| formula | space group | theory | result |
|---|---|---|---|
| AgBi | P2<sub>1</sub>/m | r2SCAN+rVV10 | reflectance at 450 nm 62 %; reflectance at 550 nm 67 %; reflectance at 633 nm 68 %; reflectance at 650 nm 69 % |
| Lu<sub>4</sub>O<sub>9</sub>Sr<sub>3</sub> | R3 | r²SCAN | bulk modulus B 127 GPa |